We ran r²SCAN-L on cubic Au1 Ga1 Zr1 [F-43m] and found that its cell volume (Z = 4) is 247.8 Å³.
We ran r2SCAN on monoclinic Co2 Lu4 Sn5 [C2/m] and found that its cell volume (Z = 2) is 485.7 Å³.
We ran r2SCAN on orthorhombic Be1 C1 N2 [Pbcm] and found that its cell volume is 148.6 Å³ and its number of formula units Z is 4.
We ran PBE+D3 on NaCl-type potassium bromide and found that its cell volume (8 atoms) is 283.0 Å³ and its volume per atom is 35.37 Å³.
We ran EAM (force field) on PdAl [P213] and found that its cell volume (Z = 4) is 128.7 Å³.
We ran PBEsol on Pd2B [Pnnm] and found that its cell volume (Z = 2) is 74.70 Å³.
We ran SevenNet-0+D3(BJ) (machine-learned potential) on Hf2Ti2N4BrCl3 [Pm] and found that its cell volume is 220.3 Å³, its number of formula units Z is 1 and its volume per atom is 18.36 Å³.
We ran r2SCAN on rhombohedral Br1 O3 Rb1 [R3m] and found that its cell volume (hexagonal axes) is 268.3 Å³, its number of atoms in the cell is 15 and its volume per atom is 17.89 Å³.
We ran r2SCAN on Zn3S2F2 [Cm] and found that its cell volume is 602.3 Å³ and its number of formula units Z is 4.
When ZrTiO4 [C2/m] is calculated with PBEsol, the cell volume (24 atoms) is 306.0 Å³.
We ran PBE+D3(BJ) on trigonal Ag2 Li1 [P-3m1] and found that its cell volume (Z = 1) is 47.38 Å³.
When orthorhombic Cs1 Fe1 Ge1 K1 Te4 [I222] is calculated with HSE06, the cell volume (Z = 2) is 581.0 Å³.